* Ag15In4Sn (P4/mmm): r2SCAN energy above hull 20 meV/atom, cohesive energy 2.82 eV/atom, states at Fermi level 0.27 per eV per atom, unenhanced Sommerfeld coefficient 12.6 mJ/(mol K²), density 9.88 g/cm³, formation energy with spin-orbit coupling -0.025 eV/atom
* Y2FeO5 (Pnma): r²SCAN+U vibrational entropy (50 K) 7.2 J/(mol K), vibrational entropy (100 K) 34.4 J/(mol K), vibrational entropy (200 K) 99.2 J/(mol K), vibrational entropy (298 K) 156.8 J/(mol K), vibrational entropy (600 K) 279.2 J/(mol K), vibrational entropy (1000 K) 376.8 J/(mol K)
* La2Co7 (P63/mmc): r2SCAN energy above hull 97 meV/atom, cohesive energy 4.48 eV/atom, states at Fermi level 1.00 per eV per atom, unenhanced Sommerfeld coefficient 21.15 mJ/(mol K²), density 8.27 g/cm³
* Nb6AlGa (P-4m2): PBEsol+DMFT electronic heat capacity coefficient γ 32.792 mJ/(mol K²)
* Ni10Ga3Al3 (Pm): r2SCAN energy above hull 1 meV/atom, cohesive energy 4.58 eV/atom, states at Fermi level 0.47 per eV per atom, unenhanced Sommerfeld coefficient 17.8 mJ/(mol K²), density 7.98 g/cm³
* Y4ZnS2 (Cmcm): r²SCAN, harmonic ratio of the lowest phonon gap's upper edge to its lower (1 if there is no gap) by r2SCAN 1.56, zero-point energy by r2SCAN 31.3 meV per atom, vibrational entropy at 298 K by r2SCAN 239.4 J/(mol K)
* NbVO4 (P21/c): r²SCAN+U vibrational entropy (50 K) 3.6 J/(mol K), vibrational entropy (100 K) 18.0 J/(mol K), vibrational entropy (200 K) 60.0 J/(mol K), vibrational entropy (298 K) 100.2 J/(mol K), vibrational entropy (600 K) 189.6 J/(mol K), vibrational entropy (1000 K) 262.2 J/(mol K)
* Co2HfSi2 (I4/mmm): PBEsol+DMFT electronic heat capacity coefficient γ 7.695 mJ/(mol K²)
* RbPdNp2Se4 (Cmcm): r²SCAN+rVV10 cohesive energy 4.76 eV/atom, states at Fermi level 0.38 per eV per atom, unenhanced Sommerfeld coefficient 7.20 mJ/(mol K²), density 7.50 g/cm³, formation energy with spin-orbit coupling -1.481 eV/atom
* hcp calcium metal (Ca): PBEsol lowest optical phonon at the zone centre (negative if imaginary) 70.97 cm⁻¹, mean linear thermal expansion coefficient at 300 K 19.32 10⁻⁶/K, thermal expansion coefficient across the c axis at 300 K 19.32 10⁻⁶/K, thermal expansion coefficient along the c axis at 300 K 19.32 10⁻⁶/K, mean Grüneisen parameter at 300 K 1.022, heat capacity at constant pressure at 300 K 25.66 J/(mol K) [experimental value: Ca (Fm-3m): linear thermal expansion coefficient = 22 10⁻⁶/K (below 300 C), linear thermal expansion coefficient = 22.3 10⁻⁶/K (273 to 673 K), Grüneisen parameter = 1.16 (from cV/beta extrapolated to 0 K); Ca (solid I): heat capacity = 6.3 cal/(mol K) (298 K); Ca (α, Fm-3m): linear thermal expansion coefficient = 22.14 10⁻⁶/K (273 to 293 K)]
* Co7Pt (Immm): PBEsol+DMFT electronic heat capacity coefficient γ 144.96 mJ/(mol K²)
* Li2Mg2Si4O11 (P-1): r2SCAN vibrational entropy (50 K) 11 J/(mol K), vibrational entropy (100 K) 53 J/(mol K), vibrational entropy (200 K) 169 J/(mol K), vibrational entropy (298 K) 277 J/(mol K), vibrational entropy (600 K) 532 J/(mol K), vibrational entropy (1000 K) 752 J/(mol K)
* YPt2B (P6222): r2SCAN volume at 300 K 16.42 Å³/atom, density at 300 K 12.39 g/cm³, static bulk modulus 170 GPa, bulk modulus at 0 K 167 GPa, bulk modulus at 300 K 164 GPa, heat capacity at constant pressure at 300 K 88.8 J/(mol K)
* Ca5Pt2Au2 (Cmce): r2SCAN energy above hull 18 meV/atom, cohesive energy 4.05 eV/atom, states at Fermi level 0.47 per eV per atom, unenhanced Sommerfeld coefficient 9.99 mJ/(mol K²), density 7.24 g/cm³, formation energy with spin-orbit coupling -0.840 eV/atom
* Y2CoRu3P4 (C222), biaxially strained by +2% in the (001) plane, cell otherwise fixed: PBEsol+DMFT electronic heat capacity coefficient γ 23.05 mJ/(mol K²)
* TbTiSi (P4/nmm): PBEsol+DMFT electronic heat capacity coefficient γ 10.182 mJ/(mol K²)
* Sc2Ir3PtSi4 (P-4m2): r2SCAN energy above hull 39 meV/atom, cohesive energy 6.40 eV/atom, states at Fermi level 0.32 per eV per atom, unenhanced Sommerfeld coefficient 7.7 mJ/(mol K²), density 10.19 g/cm³, formation energy with spin-orbit coupling -1.013 eV/atom
* Zr4Pt2N (Fd-3m), element: Pt: PBEsol, harmonic ratio of the lowest phonon gap's upper edge to its lower (1 if there is no gap) by PBEsol 1.68, zero-point energy by PBEsol 35.3 meV per atom, vibrational entropy at 298 K by PBEsol 231.0 J/(mol K), mean frequency of Pt's vibrations by PBEsol 94 cm⁻¹, mean force constant of Pt by PBEsol 118 N/m, root-mean-square displacement of Pt along one axis at 0 K by PBEsol 0.03379 Å
* Ca3PtGa3Sn2 (P-62m): r2SCAN energy above hull 61 meV/atom, cohesive energy 3.69 eV/atom, states at Fermi level 0.25 per eV per atom, unenhanced Sommerfeld coefficient 5.40 mJ/(mol K²), density 6.25 g/cm³, formation energy with spin-orbit coupling -0.686 eV/atom
* MoPt (Pmma): PBEsol lowest optical phonon at the zone centre (negative if imaginary) 97.22 cm⁻¹, mean linear thermal expansion coefficient at 300 K 6.522 10⁻⁶/K, mean Grüneisen parameter at 300 K 2.234, heat capacity at constant pressure at 300 K 48.72 J/(mol K), entropy at 298.15 K 65.26 J/(mol K)
* Ta3Ru4Ga (P4/mmm): r2SCAN energy above hull 63 meV/atom, cohesive energy 6.97 eV/atom, states at Fermi level 0.76 per eV per atom, unenhanced Sommerfeld coefficient 14.32 mJ/(mol K²), density 13.96 g/cm³, formation energy with spin-orbit coupling -0.487 eV/atom
* TiIr2Ga2 (Pmmn): r2SCAN energy above hull 72 meV/atom, cohesive energy 5.61 eV/atom, states at Fermi level 0.42 per eV per atom, unenhanced Sommerfeld coefficient 5.00 mJ/(mol K²), density 11.85 g/cm³, formation energy with spin-orbit coupling -0.674 eV/atom
* Al2Ga3N5 (Imm2): PET-OMAD-S (machine-learned potential) lowest optical phonon at the zone centre (negative if imaginary) 125.5 cm⁻¹, mean linear thermal expansion coefficient at 300 K 3.604 10⁻⁶/K, mean Grüneisen parameter at 300 K 0.789, heat capacity at constant pressure at 300 K 169.9 J/(mol K), entropy at 298.15 K 145.9 J/(mol K)
* SrHg2F8 (I422): r2SCAN vibrational entropy (50 K) 53 J/(mol K), vibrational entropy (100 K) 131 J/(mol K), vibrational entropy (200 K) 260 J/(mol K), vibrational entropy (298 K) 352 J/(mol K), vibrational entropy (600 K) 531 J/(mol K), vibrational entropy (1000 K) 669 J/(mol K)
* CuInGa4Te8 (P-42m): r²SCAN+rVV10 isochoric heat capacity (50 K) 157 J/(mol K), isochoric heat capacity (100 K) 263 J/(mol K), isochoric heat capacity (200 K) 323 J/(mol K), isochoric heat capacity (298 K) 337 J/(mol K), isochoric heat capacity (600 K) 346 J/(mol K), isochoric heat capacity (1000 K) 349 J/(mol K)
* Ag3VSe2S2 (Cmm2): r²SCAN+rVV10 isochoric heat capacity (50 K) 72.0 J/(mol K), isochoric heat capacity (100 K) 124.0 J/(mol K), isochoric heat capacity (200 K) 169.6 J/(mol K), isochoric heat capacity (298 K) 184.8 J/(mol K), isochoric heat capacity (600 K) 195.2 J/(mol K), isochoric heat capacity (1000 K) 198.4 J/(mol K)
* Rh5Ir (Cmmm): r2SCAN energy above hull 4 meV/atom, cohesive energy 5.73 eV/atom, states at Fermi level 1.12 per eV per atom, unenhanced Sommerfeld coefficient 15.90 mJ/(mol K²), density 14.18 g/cm³, formation energy with spin-orbit coupling -0.019 eV/atom
* Zr5Ru19P12 (P-62m): PET-MAD, by thermodynamic integration melting point by a universal potential 2112 K, heat of fusion by a universal potential 1357 kJ/mol, change of volume on melting by a universal potential 6.4 %
* VCrCo6 (P-6m2): r2SCAN energy above hull 95 meV/atom, cohesive energy 4.51 eV/atom, states at Fermi level 0.75 per eV per atom, unenhanced Sommerfeld coefficient 14.08 mJ/(mol K²), density 8.65 g/cm³
* Co2Ni3Al3 (Amm2), P = 5 GPa: PBEsol+DMFT electronic heat capacity coefficient γ 40.480 mJ/(mol K²)
* Ba3In2O6 (I4/mmm): r2SCAN bulk modulus at 0 K 97 GPa, bulk modulus at 300 K 94 GPa, heat capacity at constant pressure at 300 K 245 J/(mol K), specific heat at 300 K 0.333 J/(g K)
* Ti6Co5Cu (Immm): PBEsol+DMFT electronic heat capacity coefficient γ 59.84 mJ/(mol K²)